Calculated properties

We ran r²SCAN on YPb (Pnma) and found that its volumetric mass density is 8.48 g cm⁻³, its decomposition energy ΔE_d (compound minus competing phases) is 46 meV/atom, its E_coh per atom is 4.12 eV per atom and its density of states at the Fermi level is 0.50 per eV per atom. When LaNi2As2 (I4/mmm) is calculated with r²SCAN, the volumetric mass density is 7.78 g cm⁻³, the E_coh per atom is 4.69 eV per atom and the density of states at the Fermi level is 0.50 per eV per atom. When Au3Eu (P6_3/mmc) is calculated with r²SCAN, the volumetric mass density is 13.82 g cm⁻³, the decomposition energy ΔE_d (compound minus competing phases) is 25 meV/atom, the E_coh per atom is 3.77 eV per atom and the density of states at the Fermi level is 0.55 per eV per atom. We ran r²SCAN on Li2O (Pnma) and found that its volumetric mass density is 2.19 g cm⁻³, its decomposition energy ΔE_d (compound minus competing phases) is 89 meV/atom and its E_coh per atom is 3.89 eV per atom. In the lab, Li2O (Fm-3m) shows a density of 2013 kg/m³ (298 K). In the lab, Li2O (cubic, Fm-3m) shows a cohesive energy of 4.0355 eV per atom (0 K).